Q: What does PET-OMAD-S (machine-learned potential) give for Pb2Si3 (R-3m)?
A: The unit cell volume (hexagonal axes) is 821.0 Å³ and the number of formula units Z is 6.

Q: What does r2SCAN give for Cs2U3RuO12 (R-3m)?
A: The unit-cell volume (hexagonal axes, Z = 3) is 972.0 Å³.

Task: estimate the PBEsol result for Au3CuAg2 (C2/m).
Answer: cell volume V (Z = 2) 191.8 Å³ and volume per atom 15.98 Å³

Q: What does WC give for MgY2Pd3 (P4/mmm)?
A: The unit cell volume is 115.2 Å³ and the number of atoms in the cell is 6.

Q: What does GFN1-xTB (tight binding) give for Nb16ZrV (C2/m)?
A: The unit-cell volume (Z = 2) is 676.2 Å³ and the volume per atom is 18.78 Å³.

Task: estimate the r2SCAN result for La3B3N (P-1).
Answer: unit cell volume (Z = 4) 539.6 Å³

Q: What does PET-OMat-S (machine-learned potential) give for NbPt (Pmma)?
A: The conventional cell volume is 66.31 Å³, the number of atoms in the cell is 4 and the volume per atom is 16.58 Å³.

Task: estimate the r2SCAN+U result for potassium ferrite (Ama2).
Answer: cell volume 571.2 Å³ and number of formula units Z 8

Task: estimate the PBEsol result for c-Zr3N4 (I-43d).
Answer: cell volume V 301.5 Å³ and number of atoms in the cell 28

Task: estimate the PET-OMAD-S (machine-learned potential) result for ordered WGe0.5Si1.5 (Cm).
Answer: volume of the unit cell 165.1 Å³, number of atoms in the cell 12 and volume per atom 13.76 Å³

Q: What does vdW-DF3-opt2 give for titanium dibromide (P-3m1)?
A: The cell volume (Z = 1) is 71.76 Å³.

Q: What does PBEsol give for ordered Al0.5Ga0.5As (Cm)?
A: The volume of the conventional unit cell is 184.0 Å³, the number of atoms in the cell is 8 and the volume per atom is 22.99 Å³.

Task: estimate the r2SCAN+U result for Ce7Ni2O16 (I41/amd).
Answer: cell volume V (100 atoms) 1290 Å³ and volume per atom 12.90 Å³

Task: estimate the PET-OMat-S (machine-learned potential) result for HfZrCN (P4mm).
Answer: unit cell volume 99.00 Å³ and number of formula units Z 2

Task: estimate the PBE0 result for Al4GeSb2Se (I-42m).
Answer: unit-cell volume (Z = 2) 423.5 Å³

Q: What does PBEsol+D3 give for Ga4Te2SeS (P3m1)?
A: The unit cell volume is 210.1 Å³, the number of formula units Z is 1 and the volume per atom is 26.26 Å³.

Task: estimate the PBE result for Y2ZnZrO6 (P2_1/c).
Answer: unit cell volume 252.3 Å³ and number of formula units Z 2

Q: What does r2SCAN+rVV10 give for Pb3Mg4TiO12 (P1)?
A: The volume of the unit cell (20 atoms) is 229.6 Å³.

Q: What does r2SCAN give for Ca9Mn7Tc16O48 (R3)?
A: The unit cell volume (hexagonal axes) is 2743 Å³ and the number of formula units Z is 3.

Q: What does r2SCAN+U+rVV10 give for MnSeO4·H2O (C2/c)?
A: The unit cell volume (36 atoms) is 403.9 Å³ and the volume per atom is 11.22 Å³.

Task: estimate the PET-MAD-S 1.6 (machine-learned potential) result for CoNiSi4 (P4/mmm).
Answer: volume of the conventional unit cell 75.88 Å³ and number of formula units Z 1

Q: What does r2SCAN give for Lu6NiTl2 (Immm)?
A: The unit cell volume (36 atoms) is 920.5 Å³.

Task: estimate the SG4 result for MgIrLi2 (I4/mmm).
Answer: unit-cell volume (Z = 2) 114.8 Å³

Q: What does PET-OMat-S (machine-learned potential) give for Ag4LiI5 (R-3m)?
A: The unit cell volume (hexagonal axes) is 865.4 Å³ and the number of formula units Z is 3.

Task: estimate the MACE-MPA-0 (machine-learned potential) result for KIBr2 (P6_3/mmc).
Answer: volume of the conventional unit cell (8 atoms) 408.4 Å³

Task: estimate the PET-MAD-S 1.6 (machine-learned potential) result for B3 silver chloride.
Answer: volume of the unit cell (8 atoms) 215.4 Å³ and volume per atom 26.93 Å³

Q: What does PBEsol give for rocksalt cadmium telluride (Fm-3m)?
A: The volume of the unit cell (Z = 4) is 214.3 Å³ and the volume per atom is 26.79 Å³.

Task: estimate the r2SCAN result for GdAl23ZrSi5O48 (Pm).
Answer: volume of the conventional unit cell (Z = 1) 762.1 Å³ and volume per atom 9.770 Å³

Q: What does PBE give for Ti2OsCu2 (I4/mmm)?
A: The volume of the conventional unit cell is 139.9 Å³ and the number of formula units Z is 2.

Q: What does PBEsol give for RbNbCl6 (R-3m)?
A: The conventional cell volume (hexagonal axes, Z = 3) is 688.9 Å³.

Q: What does r2SCAN give for Zr6O (P-31m)?
A: The conventional cell volume (Z = 1) is 143.2 Å³.

Q: What does r2SCAN+rVV10 give for Mn3WB8 (Fmmm)?
A: The unit-cell volume is 402.0 Å³ and the number of atoms in the cell is 48.